{"formula": "Co2Fe3Ni3", "sg": "P4mm", "xc": "HSE03", "remark": "another spin order may be lower", "M_tot per f.u. [Bohr magnetons]": 15.10}
{"formula": "CuIn2Se4", "sg": "Fd-3m", "xc": "r2SCAN+rVV10", "M_tot per f.u. [Bohr magnetons]": 0.00}
{"formula": "K2Mo2O7", "sg": "C2/c", "xc": "DFT-HSE06", "M_tot per f.u. [Bohr magnetons]": 0.00}
{"formula": "Fe2CoPt", "sg": "Cmmm", "xc": "DFT-PBEsol", "remark": "another spin order may be lower", "M_tot per f.u. [Bohr magnetons]": 7.36}
{"formula": "Hf2Ta7C8O2", "sg": "R-3m", "xc": "r2SCAN+rVV10", "M_tot per f.u. [Bohr magnetons]": 0.00}
{"formula": "Cu2CdSiTeS3", "sg": "Cm", "xc": "DFT-HSE06", "M_tot per f.u. [Bohr magnetons]": 0.00}
{"formula": "Y2MgCdPb2", "sg": "Immm", "xc": "DFT-r2SCAN", "M_tot per f.u. [Bohr magnetons]": 0.00}
{"formula": "V4W3Ir5", "sg": "P4/mmm", "xc": "DFT-r2SCAN", "M_tot per f.u. [Bohr magnetons]": 2.98}
{"formula": "P2SeS4", "sg": "C2/c", "xc": "DFT-r2SCAN", "M_tot per f.u. [Bohr magnetons]": 0.00}
{"formula": "TiBO3", "sg": "C2/c", "xc": "r2SCAN+U", "remark": "the magnetic order is undecided", "M_tot per f.u. [Bohr magnetons]": 1.0}
{"formula": "CaPdP", "sg": "P-6m2", "xc": "DFT-PBEsol", "M_tot per f.u. [Bohr magnetons]": 0.00}
{"formula": "NaGaS2", "sg": "I-42d", "xc": "HSEsol", "M_tot per f.u. [Bohr magnetons]": 0.00}